amorphous Ni64Al20P16 by r²SCAN (remark: a learned potential made the glass) => harmonic specific heat at 500 K 0.499 J g⁻¹ K⁻¹, harmonic specific heat at 600 K 0.505 J g⁻¹ K⁻¹
melt-quenched amorphous 35.1In2O3·64.9ZnO by r2SCAN+rVV10 (remark: a learned potential made the glass) => harmonic specific heat at 100 K 0.192 J g⁻¹ K⁻¹, harmonic specific heat at 150 K 0.274 J g⁻¹ K⁻¹, harmonic specific heat at 200 K 0.335 J g⁻¹ K⁻¹, harmonic specific heat at 250 K 0.378 J g⁻¹ K⁻¹, harmonic specific heat at room temperature 0.409 J g⁻¹ K⁻¹, harmonic specific heat at 400 K 0.445 J g⁻¹ K⁻¹
melt-quenched amorphous 40HfO2-40ZrO2-20BaO (mol%) by r2SCAN+rVV10 (remark: a learned potential made the glass) => harmonic specific heat at 500 K 0.385 J g⁻¹ K⁻¹, harmonic specific heat at 600 K 0.396 J g⁻¹ K⁻¹
melt-quenched amorphous 30SiO2-70TeO2 (mol%) by r2SCAN+rVV10 (remark: a learned potential made the glass) => harmonic specific heat at 500 K 0.501 J g⁻¹ K⁻¹, harmonic specific heat at 600 K 0.521 J g⁻¹ K⁻¹